{"compound": "HfAu2", "space_group": "I4/mmm", "method": "r2SCAN", "formation energy [eV per atom]": -0.61}
{"compound": "CaO6Pb2Ti", "space_group": "F-43m", "method": "HSE06+BSE", "reflectance at 589 nm [%]": 18.70, "refractive index at 589 nm": 2.524}
{"compound": "K11Mn4O16", "space_group": "I-42m", "method": "r²SCAN+U", "nearest neighbours (Mn–O) [Å]": 1.67, "nearest neighbours (K–O) [Å]": 2.55}
{"compound": "Ca3NaO6Ru", "space_group": "R-3c", "system": "at a temperature of 600 K", "method": "r2SCAN", "median free path (heat carriers) [nm]": 9.5, "median speed (heat carriers) [km/s]": 3.5, "median lifetime (heat carriers) [ps]": 2.1}
{"compound": "BaCaSb2Zn", "space_group": "Cmc21", "system": "mobile electrons", "method": "r²SCAN + SOC", "remark": "The undoped crystal's own electrons and holes change the coefficient by 10 μV/K or more up to 10¹⁸ per cm³ at 300 K, up to 10¹⁹ at 600 K and up to 10¹⁹ at 900 K, and the second set's often at heavier doping and lower temperature too. Those values hang on the gap, and on giving electrons and holes the same relaxation time. r2SCAN usually makes a gap too narrow. HSE06 gives these bands a gap of 0.36 eV", "Seebeck coefficient at 300 K (doping 1e+18 per cm³) [μV/K]": -365, "Seebeck coefficient at 300 K (doping 1e+19 per cm³) [μV/K]": -189, "Seebeck coefficient at 300 K (doping 1e+20 per cm³) [μV/K]": -58}
{"compound": "Ca3InP4Ru", "space_group": "P4/nmm", "method": "r2SCAN", "formation energy [eV per atom]": -0.74}
{"compound": "Fe2InZr", "space_group": "Pmma", "method": "r2SCAN", "field gradient Vzz (Zr) [×10²¹ V/m²]": 5.08, "field gradient's asymmetry (Zr)": 0.43, "quadrupole coupling size (Zr) [MHz]": 21.6, "highest NQR line (Zr) [MHz]": 6.27, "field gradient Vzz (In) [×10²¹ V/m²]": 5.72, "field gradient's asymmetry (In)": 0.37}
{"compound": "Ca3Ga4Rh4", "space_group": "I-43m", "method": "r2SCAN", "interband ε2 (0.5 eV)": 100, "interband ε2 (0.75 eV)": 50, "interband ε2 (1 eV)": 43, "interband ε2 (1.25 eV)": 28, "interband ε2 (1.5 eV)": 19, "interband ε2 (2 eV)": 16}
{"compound": "Ag2Bi3Sr3", "space_group": "Cmcm", "method": "r²SCAN+rVV10", "resistivity times mean free path along worst axis [×10⁻¹⁶ Ω m²]": 68.8}
{"compound": "Ba2Au6ZnSi", "space_group": "Fm-3m", "method": "r2SCAN", "states at Fermi level with spin-orbit coupling [per eV per atom]": 0.25}
{"compound": "HfIn3Pd4", "space_group": "I4/mmm", "system": "neutral palladium-on-hafnium antisite defect, cell size N_atoms = 32", "method": "PBEsol", "density of states within about 0.4 eV of the Fermi level [states/eV per atom]": 0.361}
{"compound": "a-SiZrOxNy (Si:Zr = 86:14, O:N = 44:56)", "method": "r²SCAN+rVV10", "remark": "a learned potential made the glass", "Cahill-Pohl minimum thermal conductivity at 300 K [W/(m K)]": 1.3, "Cahill-Pohl minimum thermal conductivity at high temperature [W/(m K)]": 1.7, "longitudinal speed of sound [km/s]": 7.89, "transverse speed of sound [km/s]": 4.43}
{"compound": "CoFeTa4", "space_group": "I422", "method": "PBEsol", "bulk modulus [GPa]": 238}
{"compound": "Ga3LaO7Sr", "space_group": "Cmm2", "method": "r2SCAN", "largest Pockels coefficient [pm/V]": 0.88, "largest n3r [pm/V]": 5.69, "largest n3r over the permittivity along the field [pm/V]": 0.44}
{"compound": "GeO2 on Ge(111)", "method": "r²SCAN with HSE06 band edges", "remark": "a learned potential made the glass; this method missed its lab check", "hole barrier [eV]": 3.33, "photoemission threshold [eV]": 1.46, "experimental value": "the interface of Ge with GeO2: valence band offset 3.8 eV (Ge's edge is the higher)"}
{"compound": "P-1 In4Sn3O12(001) on I-42d CuGaS2(110)", "method": "r²SCAN+rVV10 with HSE06 band edges", "valence offset (film less substrate) [eV]": -2.39, "conduction offset (film less substrate) [eV]": -1.79}